Simulation summary

r²SCAN run on SrTaO3 [Imma] finished: EFG tensor eigenvalue Vzz for Sr = -0.71 ×10²¹ V/m², EFG asymmetry parameter η at the Sr site = 0.45, Sr NQCC (absolute value) = 5.26 MHz, highest-frequency Sr NQR line = 0.862 MHz, EFG tensor eigenvalue Vzz for Ta = 0.40 ×10²¹ V/m², EFG asymmetry parameter η at the Ta site = 0.62
PET-MAD-S 1.6 (machine-learned potential) run on orthorhombic ordered BeMgS0.5Te1.5 [Pmm2] finished: enthalpy of formation = -0.84 eV/atom
LDA run on Mn3ZnGe2 [P6/mmm] (remark: doubtful) finished: atomic volume = 13.5 A^3/atom
the RPA on formation and cohesion (on r2SCAN's orbitals) run on tetragonal Ba5Sb3H [I4/mcm] finished: cohesive energy in the random-phase approximation = 3.32 eV/atom, formation energy from exact exchange plus RPA correlation (EXX+RPA) = -1.16 eV/atom
r²SCAN run on orthorhombic MgSiAs2 [Pna21] finished: lowest ω_opt(Γ) (< 0 if imaginary) = 66.16 cm^-1
r2SCAN with HSE06's shift run on amorphous In0.75Si0.25O1.625 (remark: a learned potential made the glass) finished: n(633 nm) = 1.930
r²SCAN run on triclinic FeCo4Ni7 [P-1] finished: saturation magnetisation μ_0M_s = 1.39 T, degree of spin polarisation at the Fermi energy = -66 %
revTPSS run on inverse perovskite Ba3PbO finished: computed energy gap = 0.00 eV
r²SCAN run on orthoenstatite-type MgGeO3, (021) facet finished: surface formation energy = 1.00 J m-2
r2SCAN+SOC run on monoclinic AuSbO3 [C2/m] (remark: The undoped crystal's own electrons and holes change the coefficient by 10 μV/K or more up to 10²⁰ per cm³ at 300 K, up to 10²⁰ at 600 K and up to 10²¹ at 900 K, and the second set's often at heavier doping and lower temperature too. Those values, of which some even have their sign reversed, hang on the overlap, and on giving electrons and holes the same relaxation time. r2SCAN can close a real gap. HSE06 gives these bands a gap of 0.44 eV) finished: undoped Seebeck coefficient at 300 K in the density-of-states scattering model = -74 μV/K, undoped Seebeck coefficient at 600 K in the density-of-states scattering model = -104 μV/K, undoped Seebeck coefficient at 900 K in the density-of-states scattering model = -102 μV/K
r²SCAN run on orthorhombic ordered Sr1.5Ca1.5Zn [Pmmm], superlattice, 1/1 stacking finished: density of states within about 0.4 eV of the Fermi energy = 0.903 states/eV per atom
GGA-PBEsol run on triclinic Ga6N2P2BiSb [P1] finished: average bond length from Bi to its 4 closest atoms = 2.688 angstrom
r²SCAN run on AlB2-type GdB2 finished: EFG tensor eigenvalue Vzz for Gd = -7.59 ×10²¹ V/m², EFG asymmetry parameter η at the Gd site = 0.00, Gd NQCC (absolute value) = 233 MHz, highest-frequency Gd NQR line = 117 MHz, EFG tensor eigenvalue Vzz for B = 0.48 ×10²¹ V/m², EFG asymmetry parameter η at the B site = 0.00
r²SCAN run on hexagonal Ti4PN3 [P63/mmc], (10-10) facet finished: work function φ = 3.61 eV
PET-OMat-S (machine-learned potential) run on monoclinic ordered MgHfAs0.5P1.5 [Pm] finished: Hill shear modulus = 49.86 GPa, E_Hill = 125.4 GPa, highest Gamma-point phonon wavenumber of the calculated cell = 316.9 cm^-1, energy of mixing ΔE_mix (reference states: MgHfAs2 and MgHfP2, both in space group R-3m) = 3.683 meV/atom, VRH Poisson's ratio = 0.257, longitudinal wave velocity of the polycrystalline aggregate = 4.977 km s⁻¹
r2SCAN with HSE06 band edges run on K2Na4Be2O5 [P42/mnm], interstitial Be, in the growth that favours it most (remark: further charges may be stable) finished: formation energy for EF in the middle of the band gap = 2.33 eV
HSE06+SOC run on Ba3ZnON2 [P4/mmm], electrons finished: maximum PF/τ at 300 K = 7.7 ×10¹⁰ W/(m K² s), maximum PF/τ at 600 K = 21 ×10¹⁰ W/(m K² s), maximum PF/τ at 900 K = 41 ×10¹⁰ W/(m K² s)
PET-OMAD-S (machine-learned potential) run on rhombohedral In4Ga3As7 [R3m] (remark: without LO-TO splitting) finished: ω_max(Γ) = 254 cm^-1
r²SCAN run on LiH2AsO4 [Pna21], at 300 K finished: κL along a in a single 100 nm grain = 1.4 W/m-K, grain-interior phonon thermal conductivity parallel to b at 100 nm grain size = 1.6 W/m-K, phonon thermal conductivity in the c direction inside one 100 nm grain = 1.6 W/m-K
r2SCAN+SOC run on tetragonal Ca3CdS4 [P4/mmm] finished: spin splitting ΔEVB = 0.00 meV, linear spin-splitting coefficient for holes = 0.00 eV Å, CB spin splitting = 0.00 meV, conduction band spin splitting parameter αc = 0.00 eV Å
PBEsol+D3(BJ) run on rhombohedral ordered Mg0.5Hg0.5S [R3m] finished: elastic stiffness c13 = 48.26 GPa, elastic stiffness c33 = 83.51 GPa, elastic stiffness c44 = 12.30 GPa, VRH Poisson's ratio = 0.399, longitudinal wave velocity of the polycrystalline aggregate = 4.007 km s⁻¹, S-wave velocity of the polycrystalline material = 1.641 km s⁻¹
HSE06+SOC run on MgSe0.75Te0.25/GaSb interface on GaSb(110) finished: hole barrier from MgSe0.75Te0.25 into GaSb = -2.029 eV, computed Eg(MgSe0.75Te0.25) = 2.865 eV, computed Eg(GaSb) = 0.593 eV
r²SCAN run on tetragonal Sr2NbO4 [I4/mmm] finished: Neel temperature = 170 K, molecular-field ordering temperature = 267 K, TCW = 221 K, magnon band width = 584 meV, highest magnon speed = 30 km s⁻¹
r2SCAN with HSE06 band edges run on rhombohedral Y3IrO6 [R-3], Y_i center, defect formation energy minimized over growth conditions finished: formation energy for EF in the middle of the band gap = 4.66 eV